Crystal & Symmetry & Functional & Conventional cell volume (40 atoms) [Å³] \\
\hline
Cs4Ta3BiO12 & Im-3m & DFT-PBEsol & 571.6 \\